Simulation summary

At the HSE06 on a learned potential's paths level, migration of the S vacancy in hexagonal cesium erbium sulfide (CsErS2) (P6_3/mmc) (ion charge: -2, path: the easiest) shows an activation barrier for hopping of 1.30 eV.

According to r2SCAN+U, monoclinic calcium aluminum titanium oxide (Ca2AlTiO5) (Cc) has an elastic stiffness constant C44 of 78.1 GPa, an elastic stiffness constant C55 of 65.8 GPa, an elastic stiffness constant C66 of 55.3 GPa, an elastic stiffness constant C15 of -6.7 GPa, an elastic stiffness constant C25 of -17.0 GPa and an elastic stiffness constant C35 of -9.0 GPa.

At the r2SCAN+rVV10 level, rhombohedral titanium selenide (TiSe2) (R-3m) (remark: elastically unstable) shows an elastic stiffness constant C11 of 107 GPa, an elastic stiffness constant C12 of 23.2 GPa, an elastic stiffness constant C13 of 7.3 GPa, an elastic stiffness constant C33 of 31.1 GPa, an elastic stiffness constant C44 of -6.1 GPa and an elastic stiffness constant C14 of 0.8 GPa.

At the hybrid DFT (HSE06) level, Pb2MgSe3 (Pnma) shows a calculated band-gap energy of 2.2 eV.

According to DFT (r2SCAN), Ti2Ta2NbC5 (R3m) has an E_f of -0.8 eV/atom.

At the r2SCAN+U level, monoclinic nickel hafnium oxide (Ni2HfO4) (P2_1/c) shows a largest atomic magnetic moment of 1.67 μB, a μ_0M_s of 0.00 T and an energetic preference for ferromagnetism over the lowest-lying alternative ordering of -81 meV per magnetic atom.

According to hybrid DFT (HSE06), C in place of Si at the interface of Al(001) on Si(001) (1.69×10¹⁴ per cm²) (remark: an idealized interface; the same calculation in r2SCAN failed its lab check) has a ΔSBH for electrons (doped − undoped) of -0.01 eV.

According to DFT (r2SCAN), Mn3SnN antiperovskite has an average on-site harmonic force constant for manganese of 121 N/m, an average on-site harmonic force constant for tin of 121 N/m and an average on-site harmonic force constant for nitrogen of 169 N/m.